First-principles data

Compound, Space group, Theory, Result
YCoP, P63/mmc, DFT-r2SCAN, EFG Vzz (Y) -2.22 ×10²¹ V/m²; EFG asymmetry parameter η at the Y site 0.00; EFG Vzz (Co) 1.44 ×10²¹ V/m²; EFG asymmetry parameter η at the Co site 0.00; Co quadrupolar coupling magnitude 14.7 MHz; highest Co NQR frequency 3.14 MHz
Zr2RhGa8, P4/mmm, DFT-r2SCAN, EFG Vzz (Zr) -2.12 ×10²¹ V/m²; EFG asymmetry parameter η at the Zr site 0.00; Zr quadrupolar coupling magnitude 9.01 MHz; highest Zr NQR frequency 2.70 MHz; EFG Vzz (Rh) 2.25 ×10²¹ V/m²; EFG asymmetry parameter η at the Rh site 0.00